compound, symmetry, functional, cell volume (Z = 1) [Å³]
La2Cu2O2SeS, "P4mm, #99", r²SCAN, 140.2